Calculated properties

Sc₃In₃N₂O₂F₂₀ in P1̄ by r²SCAN => volume 13.7 Å³ per atom
SrTa₂N₄ in Cmcm by r²SCAN => volume 12.5 Å³ per atom